First-principles data

## TaVW [Imma, No. 74]
r2SCAN meta-GGA results
net magnetic moment: 0.00 μB/formula unit

## Cu2MnTiS2Se2 [Fmm2, No. 42]
PBEsol+SOC results
remark: not the ground state
net magnetic moment: 5.00 μB/formula unit

## Co3Ge2 [P4/mmm, No. 123]
r2SCAN meta-GGA results
remark: another spin order may be lower
net magnetic moment: 3.76 μB/formula unit

## Y3Fe3Bi4 [Fdd2, No. 43]
GGA-PBE results
net magnetic moment: 0.00 μB/formula unit

## Pd4Zn [R-3m, No. 166]
r2SCAN meta-GGA results
remark: the magnetic order is undecided
net magnetic moment: 0.00 μB/formula unit

## Fe5PtPdNi3 [P4mm, No. 99]
HSE06 hybrid DFT results
remark: another spin order may be lower
net magnetic moment: 18.78 μB/formula unit

## NaBeSb [P63/mmc]
r2SCAN meta-GGA results
net magnetic moment: 0.00 μB/formula unit

## WCo2Al [Fm-3m, No. 225]
GGA-PBEsol results
net magnetic moment: 1.83 μB/formula unit

## PrRhIn4 [Cmcm, No. 63]
r2SCAN+rVV10 results
remark: 4f moments left out
net magnetic moment: 0.00 μB/formula unit

## double perovskite La2MgHfO6
HSE06 hybrid DFT results
net magnetic moment: 0.00 μB/formula unit

## Lu3Ga5O12 garnet
r2SCAN meta-GGA results
net magnetic moment: 0.00 μB/formula unit

## hexagonal gadolinia
HSE06 hybrid DFT results
remark: other calculations of this phase find no net moment
net magnetic moment: 14.0 μB/formula unit